First-principles data

[r2SCAN+rVV10] Ti5Sb3(111) surface (#62): γ_surf = 1.4 J/m²
[r2SCAN meta-GGA] Tl2Au4S3(130) surface (#59): γ_surf = 0.3 J/m²
[r2SCAN meta-GGA] Zr2CO(010) surface (#15), O (out of Zr2CO) termination above Zr2C (out of Zr2CO) and Zr2CO: γ_surf = 2.3 J/m²
[r2SCAN+rVV10] SrSn2Se3(103) surface (#71), SrSn2Se3 termination above SrSn2Se3: γ_surf = 0.3 J/m²
[r2SCAN meta-GGA] Co2Pt3(001) surface (#139), Pt termination above Co: γ_surf = 1.6 J/m²
[r2SCAN meta-GGA] BaPtGa2 (Cmcm), (010) surface, ending in Ba over 2 Ga: γ_surf = 0.7 J/m²
[r2SCAN+rVV10] Cd2GeTe4 (I-4), (103) surface: γ_surf = 0.5 J/m²
[r2SCAN+rVV10] Fr3KPt2BiSb3(001) surface (#6): γ_surf = 0.2 J/m²
[DFT-LDA] V4Ru4Ni5(100) surface (#87), film thickness 9.2 Å (remark: doubtful: it includes the strain energy of another functional's geometry): γ_surf = 3.5 J/m²
[r2SCAN meta-GGA] LaAsTe(102) surface (#62): γ_surf = 0.7 J/m²
[r2SCAN+rVV10] K5InSe4(210) surface (#61): γ_surf = 0.3 J/m²
[r2SCAN+rVV10] tin selenide(111) surface (#107): γ_surf = 0.4 J/m²
[r2SCAN meta-GGA] SrAlTaO5 (C2/c), (100) surface: γ_surf = 1.1 J/m²
[r2SCAN+rVV10] Y3Pd2(10-11) surface (#148): γ_surf = 1.2 J/m²
[HSE12s] Pt2AuZn6 (C2/m), (010) surface, 7.6 Å film (remark: doubtful: it includes the strain energy of another functional's geometry): γ_surf = 1.2 J/m²
[r2SCAN+rVV10] Y2ReAl3(21-31) surface (#166): γ_surf = 1.7 J/m²